Computed values

At the PET-OMAD-S (machine-learned potential) level, Nb2PtPd3 in Pmm2 shows a B0 of 212 GPa.

At the r²SCAN level, Hf5Zn3 in P4/mmm shows a B0 of 120 GPa.

At the r²SCAN+rVV10 level, Tl2Hg2PdCl8 in C2/m shows a B0 of 22 GPa.

According to r²SCAN+U, A-site-ordered perovskite CaCu3Fe4O12 in Im-3 has a B0 of 200 GPa.

According to r²SCAN, RbNdW2O8 in C2/c has a B0 of 96 GPa.

At the GGA-PBEsol level, InGa3Sb4 in P-4m2 shows a B0 of 49 GPa.

According to r²SCAN, Y2Ti(AsF6)4F6 in P-1 has a B0 of 16 GPa.

At the r²SCAN+U level, Gd3CuO6 in R-3 shows a B0 of 133 GPa.

When Fe0.8Ni0.2 (alloy, ε (hcp), P63/mmc) is measured, the bulk modulus is 171.8 GPa (high-pressure phase, extrapolated to zero pressure, diamond-anvil XRD). According to r²SCAN, Fe4Ni in I4/m has a B0 of 185 GPa.

At the r²SCAN level, Sc4Ni3Pt in R-3m shows a B0 of 124 GPa.

According to r²SCAN, Co5Ni in P-3m1 has a B0 of 210 GPa.

At the r²SCAN level, monazite-type TbPO4 shows a B0 of 139 GPa.

At the GGA-PBEsol level, TaNb2O6 in P42/mnm shows a B0 of 244 GPa.

At the r²SCAN+U level, MgZn2Ti3O8 in C2/m shows a B0 of 172 GPa.

According to rVV10+U, Cu2MgSiSeSTe2 in Cm has a B0 of 51 GPa.

At the r²SCAN level, CrRhPd2 in P4/mmm shows a B0 of 189 GPa.